Calculated properties

Compound; Symmetry; Case; Theory; Remark; Result
Mg3MoH6; R-3; -; r2SCAN; -; ΔEf -0.2 eV atom⁻¹
Li3Ta7O19; P63/m; -; r2SCAN; elastically unstable; calculated density 7.86 g/cm3
MnAu2Ga; Fm-3m; +2.4% uniaxial strain along [110]; HSE06; -; lowest ω_opt(Γ) (< 0 if imaginary) 65.28 cm-1
ZnSe(001)/MoSi2 interface; -; -; r2SCAN; -; interface energy per unit area 2.07 J/m2
amorphous SiAlYOx (Si:Al:Y = 55:29:16); -; -; HSE06; a learned potential made the glass; calculated bandgap energy with band tails included 5.790 eV
VHCl4; C2/c; -; r²SCAN+U+rVV10; -; electron effective mass m* 13.00 m0
HfZrRh2Sb2; R3m; -; r2SCAN; -; "position of the strongest Raman peak 207 cm-1; Raman peak area percent (strongest line) 35; scattering efficiency per unit path length and solid angle of the strongest Raman peak 2200 ×10⁻⁹ per cm per sr; total Raman scattering efficiency S 6300 ×10⁻⁹ per cm per sr; average electronic permittivity εel 14.84"
YNi2P2; I4/mmm; -; r2SCAN; -; "N_4d(EF) of Y in states/(eV·Y atom) 0.29; N_3d(EF) of Ni in states/(eV·Ni atom) 0.36; N_3p(EF) of P in states/(eV·P atom) 0.18"
Ba4SrNb3O12; Im-3m; -; r2SCAN; -; local magnetic moment on Nb 0.14 μ_B
LaPtSn2; P21/m; -; r2SCAN; -; compression modulus 87 GPa
Sc8FeSn2; Immm; -; r2SCAN; -; "plasma frequency ωp 2.22 eV; rms electron group velocity at EF 2.34 ×10⁵ m/s; λ × ρ0 26.0 ×10⁻¹⁶ Ω m²; ωp,min 1.86 eV; largest principal value of ωp 2.78 eV; ρλ product along the best axis 17.9 ×10⁻¹⁶ Ω m²"
La2NiZrS5; Cmc21; -; r2SCAN; -; ΔEf -2.0 eV atom⁻¹